First-principles data

Formula	Space group	Theory	n-type DOS effective mass m_d* at the HSE06 level [m0]
As1 Se2 Te1	P1	HSE06 with spin-orbit coupling where it matters, at 300 K	0.61
Ga1 Ge1 O3	P-31m	HSE06 with spin-orbit coupling where it matters, at 300 K	0.30